Calculated properties

CaTaSbO6 in #33 by r2SCAN => cell volume (36 atoms) 446.8 Å³
Pt8Ag in #139 by r2SCAN => unit cell volume (Z = 2) 277.8 Å³
Rh2In3 in #164 by r2SCAN+SOC => conventional cell volume 95.80 Å³, number of atoms in the cell 5
CaSi6N8 in #44 by PBEsol => unit cell volume (Z = 2) 352.5 Å³
Sc4AsO2 in Cccm by r2SCAN => volume of the conventional unit cell 500.4 Å³, number of formula units Z 4
Hf3Nb3SnSi in #148 by r2SCAN => unit cell volume (hexagonal axes, 48 atoms) 912.6 Å³, volume per atom 19.01 Å³
ordered In0.5Ga0.5N in #115 by PBEsol => cell volume V 53.25 Å³, number of atoms in the cell 4
Cs4CrSe2S2 in C2 by PBEsol => cell volume 667.8 Å³, number of atoms in the cell 18
Zn2Al2SiGeO8F2 in C2 by MS1 => unit-cell volume (32 atoms) 332.0 Å³
Y2Ir5B4 in #69 by PBEsol => unit cell volume (Z = 4) 595.8 Å³
CeFeIrP2 in I-4m2 by PBE => volume of the unit cell 160.2 Å³, number of atoms in the cell 10, volume per atom 16.02 Å³
tetrataenite (FeNi) by EAM (force field) => cell volume V 22.67 Å³, number of atoms in the cell 2
NiAu2InSn in P3m1 by PBE => unit cell volume 103.1 Å³, number of atoms in the cell 5
RbTiCl4 in #63 by r2SCAN+rVV10 => cell volume V (24 atoms) 655.9 Å³
La2Ga2Si in #63 by r2SCAN+rVV10 => cell volume V 487.2 Å³, number of formula units Z 4
In2O3 in C2/m by SevenNet-0 (machine-learned potential) => unit cell volume 275.7 Å³, number of formula units Z 4
CsLi2Mn3Sn3 in #65 by r2SCAN => unit cell volume (Z = 2) 672.1 Å³
Ga3Br5 in C2/m by r2SCAN+rVV10 => unit-cell volume (32 atoms) 1023 Å³
C6H8I4Hg2N2 in #2 by PET-OMat-S+D3(BJ) (machine-learned potential) => conventional cell volume 384.1 Å³, number of formula units Z 1
MnCo2Ru2B in #194 by r2SCAN => unit cell volume 135.2 Å³, number of formula units Z 2
normal spinel magnesium orthotitanate by MS2 => cell volume 589.6 Å³, number of formula units Z 8, volume per atom 10.53 Å³
CuSi64 in #166 by r2SCAN => cell volume (hexagonal axes, 195 atoms) 3892 Å³
RbK3Zn2Sn2 in #6 by r2SCAN => unit-cell volume 292.1 Å³, number of formula units Z 1
SrOsIrSe6 in #149 by OFR2 => conventional cell volume 211.2 Å³, number of formula units Z 1, volume per atom 23.47 Å³